Simulation summary

Q: What does PBE give for L21 Ni2MnIn?
A: The total magnetic moment is 4.27 μB per formula unit.